Calculated properties

Q: What does r²SCAN give for AgMg₄(AsO₄)₃ in I4̄2d?
A: The Vzz(Ag) is 2.61 ×10²¹ V/m² and the Ag-site field-gradient asymmetry parameter is 0.00.

Q: What does r²SCAN+rVV10 give for Ba₅Bi₃Cl in I4/mcm?
A: The n(Cl 3p) per atom summed over filled states is 5.8 and the Cl 3p-band center vs. VBM (occupied states) is -5.79 eV.